First-principles data

[r²SCAN] ZrNiSi2 in #31: unit cell volume (8 atoms) = 113.8 Å³
[GGA-PBEsol] CuCo5 in #65: unit-cell volume = 126.6 Å³, number of formula units Z = 2, volume per atom = 10.55 Å³
[GGA-PBEsol] rock-salt thulium monophosphide: volume of the unit cell (8 atoms) = 169.4 Å³
[rVV10] Hf2ZrSe5Te in #8: cell volume V = 485.6 Å³, number of formula units Z = 2, volume per atom = 26.98 Å³
[r2SCAN+D3(BJ)] MgAu2F12 in #115: unit cell volume (Z = 1) = 225.3 Å³
[BEEF-vdW] Mo2RhPt in #47: cell volume V = 60.90 Å³, number of formula units Z = 1, volume per atom = 15.23 Å³
[r2SCAN+U] lutetium iron garnet (Lu3Fe5O12): volume of the unit cell (160 atoms) = 1851 Å³
[PET-OMAD-S (machine-learned potential)] TiSi in P4/mmm: unit cell volume (Z = 1) = 27.98 Å³
[TM] KAgC2 in P4/mmm: volume of the unit cell (Z = 1) = 92.71 Å³
[GGA-PBEsol] CdHgZn3S5 in #44: volume of the unit cell = 427.5 Å³, number of formula units Z = 2
[r2SCAN+rVV10] Tl2TiBr6 in #225: cell volume V (36 atoms) = 1067 Å³
[r²SCAN] CdAl2HfO6 in P-6m2: cell volume V = 122.9 Å³, number of atoms in the cell = 10
[HSE06+D3] BiSb3S6 in #11: unit cell volume = 468.4 Å³, number of formula units Z = 2
[AM05] carborundum in #6: cell volume V = 81.12 Å³, number of atoms in the cell = 8
[SevenNet-0 (machine-learned potential)] KLaTi2O6 in #8: unit cell volume (Z = 2) = 246.7 Å³, volume per atom = 12.34 Å³
[r²SCAN] MnAu5 in #189: unit cell volume = 103.5 Å³, number of formula units Z = 1, volume per atom = 17.25 Å³
[GGA-PBEsol] SrAgZn in #129: volume of the unit cell (6 atoms) = 149.1 Å³
[HSE] Al3B3N3SbP2 in #157: unit cell volume (Z = 1) = 147.0 Å³
[r²SCAN] RuPSe in #14: unit-cell volume = 197.0 Å³, number of formula units Z = 4, volume per atom = 16.41 Å³
[GGA-PBEsol] Ga5Ge in #65: cell volume V = 214.8 Å³, number of atoms in the cell = 12
[r2SCAN+D4] spinel titanium disulphide: cell volume V (48 atoms) = 930.2 Å³, volume per atom = 19.38 Å³
[B3LYP] barium pentatitanate in #14: conventional cell volume (Z = 4) = 826.9 Å³
[r2SCAN+rVV10] dicobalt phosphide in #139: volume of the conventional unit cell = 66.12 Å³, number of formula units Z = 2
[PET-OMat-S (machine-learned potential)] Bi2S2Se in Immm: conventional cell volume (Z = 2) = 309.0 Å³